r2SCAN meta-GGA run on CsV2SbO8 in P21/c, no. 14 finished: minimum interband spacing to the next-higher band over near-edge electron states = 0.00 eV, minimum splitting between the top two valence bands near the VBM = 0.00 eV, energy separation between the CBM and the opposite-spin conduction band edge = 0.00 eV, energy separation between the VBM and the opposite-spin valence band edge = 0.00 eV
r2SCAN meta-GGA run on CsBa2Ta3O10 in P4/mmm finished: minimum interband spacing to the next-higher band over near-edge electron states = 0.70 eV, minimum splitting between the top two valence bands near the VBM = 0.00 eV
r2SCAN+rVV10 run on Cs3Mn2GeCl9 in R3m, no. 160 finished: minimum interband spacing to the next-higher band over near-edge electron states = 0.12 eV, minimum splitting between the top two valence bands near the VBM = 0.23 eV, energy separation between the CBM and the opposite-spin conduction band edge = 0.00 eV, energy separation between the VBM and the opposite-spin valence band edge = 0.00 eV
r2SCAN+rVV10 run on Bi3O2S3 in I4/mmm, no. 139 finished: minimum interband spacing to the next-higher band over near-edge electron states = 0.00 eV, minimum splitting between the top two valence bands near the VBM = 0.16 eV, larger of the average electron and hole effective masses = 1.08 m_e
r2SCAN meta-GGA run on Tl2FeIF4 in P4/mmm finished: minimum interband spacing to the next-higher band over near-edge electron states = 0.19 eV, minimum splitting between the top two valence bands near the VBM = 0.00 eV
r2SCAN meta-GGA run on Ca2In3I7 in Immm finished: minimum interband spacing to the next-higher band over near-edge electron states = 0.72 eV, minimum splitting between the top two valence bands near the VBM = 0.67 eV, r2SCAN hole effective mass averaged in the layer plane = 0.40 m_e
r2SCAN+rVV10 run on Na2PdCl5 in P-1, no. 2 finished: minimum interband spacing to the next-higher band over near-edge electron states = 0.15 eV, minimum splitting between the top two valence bands near the VBM = 0.07 eV
r2SCAN+rVV10 run on Sr3Sc2O5I2 in Cmmm, no. 65 finished: minimum interband spacing to the next-higher band over near-edge electron states = 0.12 eV, minimum splitting between the top two valence bands near the VBM = 0.00 eV, energy separation between the CBM and the opposite-spin conduction band edge = 0.00 eV, energy separation between the VBM and the opposite-spin valence band edge = 0.00 eV, larger of the average electron and hole effective masses = 1.17 m_e, ratio of the larger to the smaller of the average electron and hole effective masses = 1.38